DFT results

vdW-DF3-opt2 predicts that CoGa3 [P42/mnm] has a total magnetic moment of 0.00 μB per formula unit.
r²SCAN predicts that fluorite-type CoSi2 [Fm-3m] has a net moment of 0.00 μB/formula unit.
r²SCAN predicts that MgZr [Pm-3m] has a net magnetic moment of 0.00 μB per formula unit.
r2SCAN+rVV10 predicts that CuHgTe₂ [I-42d] has a magnetic moment of 0.00 μB per formula unit.
r²SCAN predicts that Rh₃Ni [R-3m] (remark: another spin order may be lower) has a magnetic moment of 1.12 μB/formula unit.
r²SCAN gives ZrCoH₃ (zirconium cobalt hydride) [Cmcm] a magnetic moment of 0.00 μB/formula unit.
r²SCAN predicts that ZnCN2 [I-4m2] has a net magnetisation of 0.00 μB per formula unit.
HSE06 gives Mg₅Zn₂O₇ [C2/m] a magnetic moment of 0.00 μB per formula unit.
r²SCAN gives NdSc₃Hf₄O₁₄ [R-3m] (remark: 4f moments left out) a net moment per formula unit of 0.00 μB.
r²SCAN gives Ta4Ge [Pmn21] a total spin moment per formula unit of 0.00 μB.
r2SCAN+rVV10 predicts that Ni3GaTe2 [P63/mmc] has a net magnetic moment of 0.00 μB per formula unit.
r²SCAN predicts that Zn₃Be₃Se₄S₂ [P1] has a total magnetic moment of 0.00 μB per formula unit.
r²SCAN gives Li₃ScO₃ [P6₃/mcm] a total magnetic moment of 0.00 μB per formula unit.
PBE gives Ca4Rh7As6 [Im-3m] a net moment of 0.00 μB/formula unit.
r²SCAN gives α-dysprosium(III) sulfide (remark: 4f moments left out) a magnetic moment of 0.00 μB per formula unit.
rev-vdW-DF2 predicts that CsGdCdSe₃ [Cmcm] (remark: in its own antiferromagnetic order) has a total spin moment of 0.00 μB/formula unit.